Calculated properties

| formula | space group | method | elastic constant C44 [GPa] | Poisson's ratio (Hill average) | longitudinal speed of sound in a polycrystal [km/s] | transverse speed of sound in a polycrystal [km/s] | elastic Debye temperature [K] |
|---|---|---|---|---|---|---|---|
| KScC2O6 | R-3 | MACE-MPA-0+D3(BJ) (machine-learned potential) | 16.11 | 0.297 | 5.520 | 2.967 | 420.4 |
| Pd₉Ni₂S | No. 123 | MACE-MPA-0 (machine-learned potential) | 50.14 | 0.373 | 4.347 | 1.959 | 269.1 |